{"compound": "Sc-Zr compound ScZr", "space_group": "#123", "method": "r2SCAN meta-GGA", "total magnetic moment [μB per formula unit]": 0.00}
{"compound": "cadmium chromium telluride (CdCr2Te4)", "space_group": "#227", "method": "DFT (PBEsol)", "total magnetic moment [μB per formula unit]": 5.97}
{"compound": "As3 O1 Zr5", "space_group": "#193", "method": "DFT (PBEsol)", "total magnetic moment [μB per formula unit]": 0.00}
{"compound": "Fe2CoSi", "space_group": "P4/mmm", "method": "revTPSS", "remark": "another spin order may be lower", "total magnetic moment [μB per formula unit]": 5.17}
{"compound": "indium manganese zinc fluoride (In2MnZnF6)", "space_group": "#225", "method": "DFT (PBEsol)", "remark": "other calculations of this phase find no net moment", "total magnetic moment [μB per formula unit]": 5.0}
{"compound": "C14H22CuN4", "space_group": "#2", "method": "r²SCAN+D3(BJ)-ATM", "remark": "another spin order may be lower", "total magnetic moment [μB per formula unit]": 1.00}
{"compound": "HfTa2As2Se", "space_group": "P-6m2", "method": "r2SCAN meta-GGA", "total magnetic moment [μB per formula unit]": 0.00}
{"compound": "magnesium zinc tin antimonide (Mg5ZnSn6Sb12)", "space_group": "#1", "method": "r2SCAN meta-GGA", "total magnetic moment [μB per formula unit]": 0.00}
{"compound": "lithium bismuth telluride (LiBiTe2)", "space_group": "#141", "method": "r²SCAN+rVV10", "total magnetic moment [μB per formula unit]": 0.00}
{"compound": "barium palladium antimonide (BaPdSb3)", "space_group": "#221", "method": "DFT (PBEsol)", "total magnetic moment [μB per formula unit]": 0.00}
{"compound": "Fe-Rh compound Fe3Rh", "space_group": "#225", "method": "r2SCAN meta-GGA", "total magnetic moment [μB per formula unit]": 9.58}
{"compound": "CaHfO3", "space_group": "Cmcm", "method": "r²SCAN+rVV10", "total magnetic moment [μB per formula unit]": 0.00}